DFT results

compound; space group; system; theory; remark; highest-frequency Γ mode without LO–TO splitting [cm⁻¹]
Ca2Pd3O8; R-3m; -; r²SCAN; without LO-TO splitting; 615
hexagonal Sc2SbBi; P6_3/mmc, #194; +1.5% equibiaxial strain in (0001), other strain components zero; r²SCAN; without LO-TO splitting; 245
cubic LiCu3TiTe4; P-43m, #215; -; HSE06; without LO-TO splitting; 297
hexagonal Dy3(SeO3)4F; P6_3mc, #186; -; r²SCAN; "has imaginary modes; without LO-TO splitting"; 886
triclinic Ba3SrCa2W2O12; P1, #1; -; r²SCAN; without LO-TO splitting; 827
Ca5Ga3; I4/mcm; -; r²SCAN; without LO-TO splitting; 223
Rb2AgCoCl6; P-3m1; -; PET-OMat-S (machine-learned potential); without LO-TO splitting; 311
monoclinic Be2Sn2P3As; C2, #5; biaxial ε∥ = -1.2%, (001) plane; r²SCAN; without LO-TO splitting; 585
monoclinic Sc2Zr3C4; C2/m, #12; -; PET-OMat-S (machine-learned potential); without LO-TO splitting; 605
monoclinic ZnPbSn2Te4; P2/m, #10; -; r²SCAN; without LO-TO splitting; 123
orthorhombic InSbS4; Imma, #74; -; r²SCAN; without LO-TO splitting; 329
monoclinic PdP2; C2/c, #15; -; GGA-PBEsol; without LO-TO splitting; 458